* Y2O3, Ni migration by the interstitial mechanism, bixbyite, charge 0: RPA+ on r2SCAN's orbitals (remark: this method missed its lab check) migration energy E_m for 3D transport 1.51 eV
* InP, Se migration by the vacancy mechanism, zinc-blende, on P's site, paired with a vacancy of P, charge +2: RPA+ on r2SCAN's orbitals (remark: The guest and the vacancy have formal charges of one sign, so they may repel, and be kept together only by the definition; this method missed its lab check) migration energy E_m for 3D transport 2.35 eV
* β-Ga2O3 in C2/m, monoclinic, Al interstitial migration, q=+3: DFT-HSE06 [0 0 1] migration barrier 0.82 eV
* ZnSe in F-43m, Cd migration by the vacancy mechanism, zinc-blende, on Zn's site, paired with a vacancy of Zn, charge -2: DFT-r2SCAN migration barrier for 3D percolation 1.38 eV, highest transition state energy for dopant hopping 0.84 eV
* GaP, Al migration by the interstitial mechanism, zinc-blende, charge +3: DFT-HSE06 migration energy E_m for 3D transport 1.22 eV
* β-Si3N4, As interstitial migration, q=+1: RPA+ on r2SCAN's orbitals (remark: In this method r2SCAN's two structures are level within 0.03 eV, so they probably aren't its own minimum and saddle, and its own barrier may be higher; this method missed its lab check) [0 0 1] migration barrier 0.01 eV
* WC-type TaN in P-6m2, hexagonal, Sn–vacancy pair moving on the Ta sublattice: DFT-r2SCAN migration barrier at least along [0 0 1] 4.23 eV, E_m (3D, upper bound) 4.23 eV
* cotunnite (PbCl2), V_Pb migration, ion charge: 2, path: the easiest: HSE06 on a learned potential's paths migration barrier E_m 0.81 eV
* wurtzite GaN, V_N migration, ion charge: -3, path: the easiest: r2SCAN on a learned potential's paths migration barrier E_m 2.71 eV
* hexagonal La2O3 in P-3m1, trigonal, Ni interstitial migration, q=+2, unpaired electrons: 2: DFT-r2SCAN (remark: The lowest form's or the saddle's largest moves, in the smaller cell and then in HSE06, add up to over 0.8 Å, so HSE06's value is less sure) E_mig within the (0 0 1) plane 1.07 eV, E_m (3D, upper bound) 2.01 eV
* zinc blende GaAs in F-43m, cubic, B interstitial migration, q=-1: DFT-r2SCAN migration barrier for 3D percolation 0.90 eV
* D03 Fe3Co in Fm-3m, cubic, Fe interstitial migration, path: the easiest: r2SCAN on a learned potential's paths migration barrier E_m 0.24 eV
* ZrSiO4, Li migration by the interstitial mechanism, zircon-type, charge +1: RPA+ on r2SCAN's orbitals (remark: this method missed its lab check) [0 0 1] migration barrier 0.07 eV
* fluorite-type CaF2 in Fm-3m, cubic, B interstitial migration, q=+3: DFT-HSE06 (remark: 1 of the search's elastic bands or relaxations gave no result, which could hide a lower path) migration barrier for 3D percolation 0.85 eV
* ordered ferroelectric Hf0.5Zr0.5O2, Co interstitial migration, q=0, unpaired electrons: 1: RPA+ on r2SCAN's orbitals (remark: this method missed its lab check) [1 0 0] migration barrier 1.65 eV
* 3C-SiC in F-43m, cubic, Br interstitial migration, q=+1: DFT-HSE06 (remark: r2SCAN's barrier changed by -0.31 eV from the smaller supercell to the larger, so it may not be converged in the cell's size; In r2SCAN a form with the displaced host atom further from the guest, or the host further rearranged, lies up to 0.4 eV below the lowest compact form) migration barrier for 3D percolation 1.48 eV
* rhombohedral LaAlO3 in R-3c, rhombohedral, F–vacancy pair moving on the O sublattice, q=+3: DFT-HSE06 (remark: The guest and the vacancy have formal charges of one sign, so they may repel, and be kept together only by the definition) migration barrier for 3D percolation 0.61 eV, highest transition state energy for dopant hopping 0.51 eV
* zinc blende ZnS, O interstitial migration, q=-2: DFT-r2SCAN (remark: this method missed its lab check) migration energy E_m for 3D transport 1.76 eV
* rock salt LiBr, V_Br migration, q=+1: DFT-r2SCAN migration energy for a nearest-neighbour jump of 3.87 Å 0.72 eV
* hexagonal BN, Fe interstitial migration, q=0, unpaired electrons: 2: RPA+ on HSE06's orbitals (remark: this method missed its lab check) E_mig (within the (0 0 1) plane) 0.71 eV
* zircon-type HfSiO4 in I41/amd, tetragonal, F–vacancy pair moving on the O sublattice, q=+3: DFT-HSE06 (remark: The guest and the vacancy have formal charges of one sign, so they may repel, and be kept together only by the definition; The r2SCAN search in 324 sites also met a path whose top is at only about 1.7 eV) migration barrier for 3D percolation 2.53 eV, highest transition state energy for dopant hopping 2.50 eV
* orthorhombic YF3, V_Y migration, q=-3: DFT-r2SCAN (remark: not checked against measurements) migration energy for a nearest-neighbour jump of 3.59 Å 2.83 eV
* La4C5 in Pbam, La migration by the vacancy mechanism, path: the easiest: r2SCAN on a learned potential's paths migration barrier E_m 1.10 eV
* bulk 2H-WSe2, Ni interstitial migration, q=0: DFT-HSE06 (remark: this method missed its lab check) E_mig (within the (0 0 1) plane) 1.16 eV
* α-quartz GeO2, S–vacancy pair moving on the O sublattice, q=+2: DFT-HSE06 (remark: this method missed its lab check) [0 0 1] migration barrier 2.91 eV